Simulation summary

r²SCAN+rVV10 predicts that lithium(110) [Im-3m] grown on ErMg(110) [Pm-3m], lattice match 2 has a separation work of 1.40 J/m², a shortest film–substrate distance of 2.92 angstrom and a work function of the film minus that of the substrate of -0.563 eV.
r²SCAN+rVV10 gives InGaP2(001) [P-4m2] [zincblende (100)] grown on SrN2O6(100) [Pa-3] a separation work of 0.36 J/m², a shortest film–substrate distance of 2.52 angstrom and an interface dipole barrier of -0.37 eV.
r²SCAN+rVV10 gives titanium nitride (100) [Fm-3m] grown on calcium fluoride (110) [Fm-3m] (remark: this method failed a lab check: work of separation) a separation work of 0.74 J/m².
r²SCAN+rVV10 gives AuSn(10-10) [P6_3/mmc] grown on barium titanate (100) [P4mm] (remark: this method failed a lab check: work of separation) a separation work of 0.77 J/m².
r²SCAN+rVV10 predicts that Fd-3m PrMg2(110) on Cc Cu2SiS3(010) (remark: this method failed a lab check: work of separation) has a separation work of 2.06 J/m².
r²SCAN+rVV10 predicts that chromium(100) [Im-3m] grown on iron diphosphide (101) [Pnnm] (remark: this method failed a lab check: work of separation) has a separation work of 4.00 J/m².
r²SCAN+rVV10 predicts that alumina(0001) [R-3c] grown on AlInP2(100) [P-4m2] [zincblende (110)] has a separation work of 1.25 J/m², a shortest film–substrate distance of 1.70 angstrom and an interface dipole barrier of -1.31 eV.
r²SCAN+rVV10 predicts that P63/mmc Ti2GaN(0001) on Pmmn Cu3Al(100) has a separation work of 4.25 J/m², a shortest film–substrate distance of 2.49 angstrom and a work function of the film minus that of the substrate of -0.0710 eV.
r²SCAN+rVV10 gives VRh3(100) [Pm-3m] grown on Gd3NbO7(010) [Cmcm] (remark: this method failed a lab check: work of separation) a separation work of 1.61 J/m².
r²SCAN+rVV10 predicts that platinum(111) [Fm-3m] grown on scandium dodecaboride (110) [Fm-3m] has a separation work of 4.75 J/m², a shortest film–substrate distance of 2.07 angstrom and a work function of the film minus that of the substrate of 1.84 eV.
r²SCAN+rVV10 gives TaMoN(001) [P4/nmm] grown on lead sulfide (100) [Fm-3m] (remark: this method failed a lab check: work of separation) a separation work of 1.22 J/m².
r²SCAN+rVV10 predicts that Pm-3m LaSn3(100) on R-3m AgInO2(01-12) (remark: this method failed a lab check: work of separation) has a separation work of 1.38 J/m².
r²SCAN+rVV10 predicts that AgMg(110) on titanium monoboride (101) (FeB type) has an ideal work of separation (W_sep) of 2.79 J/m², a metal–substrate work of adhesion W_a (not exceeding 2σ_metal) of 2.18 J/m², a contact angle of 0 degrees and a vertical distance across the interface of 1.65 angstrom.
r²SCAN+rVV10 predicts that LaPt2(100) [Fd-3m] grown on Mn3Ga(001) [I4/mmm] has a separation work of 3.61 J/m², a shortest film–substrate distance of 2.64 angstrom and a work function of the film minus that of the substrate of -0.353 eV.
r²SCAN+rVV10 gives TmTl(100) [Pm-3m] grown on copper zinc germanium selenide (001) [I-42m] (remark: this method failed a lab check: work of separation) a separation work of 2.98 J/m².
r²SCAN+rVV10 gives tin(100) on scandium oxide (110) (bixbyite type) (remark: this method failed a lab check: a work of adhesion's change between two substrates) an ideal work of separation (W_sep) of 0.68 J/m², a metal–substrate work of adhesion W_a (not exceeding 2σ_metal) of 0.68 J/m² and a contact angle of 81 degrees.
r²SCAN+rVV10 predicts that barium molybdate (112) [I4_1/a] grown on thallium bismuth sulfide (0001) [R-3m] has a separation work of 0.30 J/m², a shortest film–substrate distance of 2.74 angstrom and an interface dipole barrier of -0.13 eV.
r²SCAN+rVV10 predicts that Fm-3m ThN(100) on P4/mmm FePt(100) has a separation work of 3.85 J/m², a shortest film–substrate distance of 2.22 angstrom and a work function of the film minus that of the substrate of -2.24 eV.
r²SCAN+rVV10 gives germanium(111) [Fd-3m] grown on bismuth oxytelluride (101) [I4/mmm] a separation work of 1.01 J/m² and a shortest film–substrate distance of 1.82 angstrom.
r²SCAN+rVV10 predicts that terbium(0001) [P6_3/mmc] grown on copper scandium oxide (10-10) [P6_3/mmc] (remark: this method failed a lab check: work of separation) has a separation work of 2.67 J/m².
r²SCAN+rVV10 gives hafnium(0001) on tantalum hemicarbide (01−12) (anti-CdI2 type) an ideal work of separation (W_sep) of 4.07 J/m², a metal–substrate work of adhesion W_a (not exceeding 2σ_metal) of 4.07 J/m², a contact angle of 28.3 degrees and a vertical distance across the interface of 1.95 angstrom.
r²SCAN+rVV10 gives dysprosium dihydride (111) [Fm-3m] grown on gold(111) [Fm-3m] a separation work of 2.41 J/m², a shortest film–substrate distance of 2.81 angstrom and a work function of the film minus that of the substrate of -2.31 eV.
r²SCAN+rVV10 gives lead(II) oxide (100) [Pbcm] grown on alumina(0001) [R-3c] a separation work of 0.91 J/m², a shortest film–substrate distance of 1.80 angstrom and an interface dipole barrier of -1.38 eV.
r²SCAN+rVV10 predicts that Pnma CuSbS2(001) on P21/c SrNb2O6(011) has a separation work of 0.61 J/m², a shortest film–substrate distance of 1.97 angstrom and an interface dipole barrier of 1.21 eV.